compound & symmetry & case & method & remark & result & expt. \\
\hline
ilmenite-type CuVO$_{3}$ & R$\bar{3}$, no. 148 & O-site vacancy & r2SCAN with HSE06 band edges & further charges may be stable & zero-phonon line (ZPL) for hole capture at q = +1 0.88 eV; lattice relaxation energy for hole capture by the +1 charge state 0.15 eV; mean phonon energy of the q → q + 1 hole-capture transition with q = +1 57 meV; lower bound on the Huang–Rhys factor S for hole capture in charge state +1 2.7; classical hole capture barrier from the configuration coordinate diagram (initial charge +1) 0.85 eV; photoluminescence peak energy for radiative recombination of a valence-band hole with the defect in charge state +1 0.73 eV & - \\
aluminate sodalite Cd$_{4}$Al$_{6}$O$_{12}$Te & - & - & r²SCAN & - & r2SCAN BTE 4ph share of heat-carrying phonon scattering at room temperature 9.0 % & - \\
hexagonal K$_{3}$Bi & P6$_{3}$cm, no. 185 & - & r2SCAN+rVV10 & - & electron effective mass for density of states calculations 0.11 m_e; effective conduction band density of states (300 K) 9.2e+17 per cm³; energy distance from the lowest conduction band to the next 1.39 eV; hole effective mass m$_{h}$* 7.1 m_e; m*$_{DOS}$,h 25 m_e; valence-band effective DOS at room temperature 3.1e+21 per cm³ & - \\
NaHoSe$_{2}$ (sodium holmium selenide) & R$\bar{3}$m, no. 166 & - & r2SCAN+rVV10 & - & highest lattice vibrational frequency 227 cm⁻¹; highest long-wavelength LO phonon frequency ω$_{LO}$ 227 cm⁻¹; arithmetic mean of the phonon frequencies 133 cm⁻¹; Θ$_{D}$ from the first moment of the phonon DOS 255 K; largest gap in the vibrational density of states (VDOS) 0 cm⁻¹; zero-point energy (ZPE) 24.7 meV per atom & - \\
olivine-type Ca$_{2}$GeO$_{4}$ & - & O self-interstitial, in the growth limit that most favours this defect & r2SCAN with HSE06 band edges & - & defect formation energy ΔH$_{D}$,q (q = +2, E$_{F}$ = E$_{V}$) 0.92 eV; defect formation energy ΔH$_{D}$,q (q = +1, E$_{F}$ = E$_{V}$) 0.95 eV; defect formation energy ΔH$_{D}$,q (q = 0, E$_{F}$ = E$_{V}$) 2.16 eV; defect formation energy ΔH$_{D}$,q (q = -1, E$_{F}$ = E$_{V}$) 5.07 eV; defect formation energy ΔH$_{D}$,q (q = -2, E$_{F}$ = E$_{V}$) 8.29 eV & - \\
YInTeS & R3m, no. 160 & - & r2SCAN+rVV10 and r2SCAN & - & maximum TSM electromechanical coupling k² 6.2 %; maximum effective transverse piezoelectric stress constant of a clamped thin film 0.86 C/m²; energy harvesting figure of merit in the optimum orientation 3.3 GPa & - \\
Sn in place of Ge or Si at the interface of Ti5Si3(0001) on Si0.5Ge0.5(111) & - & 1.88×10¹⁴ per cm² & HSE & another sort of site lies lower; the contact is strongly strained; an idealized interface; the same calculation in r2SCAN failed its lab check & energy at the Si site in bulk Si$_{0.5}$Ge$_{0.5}$ relative to the main interface site 0.67 eV; energy to move the dopant from the main interface site to the Si site in the third atomic layer of Si$_{0.5}$Ge$_{0.5}$ 0.43 eV; substitutional impurity energy on the silicon site in the second atomic plane of Si$_{0.5}$Ge$_{0.5}$, referenced to the principal interface site 0.00 eV; energy at the Si site in bulk Ti$_{5}$Si$_{3}$ relative to the main interface site 0.86 eV & - \\
cubic CsCdCl3 & Pm-3m & - & r2SCAN+rVV10 & - & hull distance 0.0 meV per atom; E$_{coh}$ per atom 3.07 eV/atom; D$_{calc}$ 4.11 g/cc & CsCdCl3 (P63/mmc): density = 3.96 g/cm³ (single crystal, measured density) \\